| crystal | space group | system | theory | remark | result |
|---|---|---|---|---|---|
| BaMgZnGa | No. 160 | - | r2SCAN | - | on-site magnetic moment m_Ba 0.08 μ_B; on-site magnetic moment m_Zn 0.05 μ_B; on-site magnetic moment m_Ga 0.05 μ_B |
| cesium tetrafluoroborate | No. 62 | strontium dopant on a cesium site | r²SCAN with HSE06 band edges | further charges may be stable | donor level (+1/0) above Ev 8.56 eV; donor level (+1/0) below Ec 1.48 eV |
| FeMoO4Cl | P4/nmm | - | r²SCAN+U | - | bulk elastic modulus 36 GPa |
| potassium uranate | No. 139 | - | HSE06 | - | computed VBM–CBM gap 3.98 eV |